[r2SCAN+rVV10] Cr0.083Bi1.917Te3 (R-3m), randomly mixed alloy: average Bi–Te nearest-neighbor distance = 3.16 Å, average Cr–Te nearest-neighbor distance = 2.83 Å
[r2SCAN with HSE06 band edges] chalcopyrite zinc silicon arsenide (I-42d), point defect Si_i, defect formation energy minimized over growth conditions: E_form at the VBM (q = +2) = 2.56 eV, E_form at the VBM (q = +1) = 3.47 eV, E_form at the VBM (q = 0) = 3.98 eV, E_form at the VBM (q = -1) = 5.40 eV, E_form at the VBM (q = -2) = 7.02 eV
[r²SCAN] Y2Ir4InSi3 (P-4m2): lightness (L*) = 76, a* = 0.00, b* coordinate in CIELAB colour space = 1, CIELAB chroma = 1
[r²SCAN] La2PdAu (Amm2): main component Vzz of the EFG tensor at Pd = 5.76 ×10²¹ V/m², η of the EFG at Pd = 0.33, magnitude of CQ(Pd) = 91.9 MHz, highest ν_NQR(Pd) = 27.0 MHz
[HISS] Hf2GaC (R-3m), -0.75% uniaxial strain along [11-20]: calculated energy gap = 0.00 eV
[r2SCAN+DMFT at 600 K with a fixed double counting, paramagnetic] Rb2TiNbSe4 (P3m1), double counting: fixed, bands: r2scan, kelvin: 600: DMFT spectral gap in the paramagnetic state = 0.0 eV, maximum persistent local magnetic moment along one axis in the paramagnetic state (DMFT) = 0.54 μ_B, largest equal-time local moment along one axis in DMFT = 1.68 μ_B
[r²SCAN] Ca5SnS6 (C2/m): Ca phonon band center = 181 cm⁻¹, Sn phonon band center = 86 cm⁻¹, S phonon band center = 202 cm⁻¹
[r²SCAN] Co2Ni4Ga2C (P4/mmm): volume dependence of the magnetic moment, ∂ln m/∂ln V = 7.52, modulus of hydrostatic compression = 203 GPa
[r2SCAN+rVV10] Nb2SiTe4 bilayer (remark: this method failed a lab check: work of separation): separation energy per unit area = 0.320 J m⁻²
[r²SCAN] K4Li2Ba3Mg3H18 (P-3m1): B0 = 28 GPa
[r2SCAN, from the optical spectrum] Mg4Ti2O5N (P-3m1): free-carrier plasma energy = 3.58 eV
[HSE06] magnesium orthostannate (C2/m): calculated energy gap = 4.39 eV
[HSE06] (1 0 -2)-oriented Tutton salt Cs2Fe(SO4)2·6H2O surface, H (out of OH) termination above O, 2 H, H, O (out of OH) and OH, from the bulk band edges: surface electron affinity χ = 0.65 eV
[r2SCAN+rVV10] KAg2LaCl6 (R3): in-plane electron effective mass m*ab = 0.63 m0, effective mass of electrons along the crystallographic c axis = 0.57 m0
[r²SCAN] CaMg3SiN4 (I41/a), (001) surface, ending in Ca over N: unoccupied surface-state depth (Ec − Ess) = 1.07 eV, tensile surface stress τ averaged over in-plane directions = 1.1 N/m
[LDA] MoIr3Al2 (P4/mmm), (110) surface, 4.1 Å film (remark: doubtful): density of electronic states g(E) within roughly 0.2 eV on either side of the Fermi level = 0.994 states/eV per atom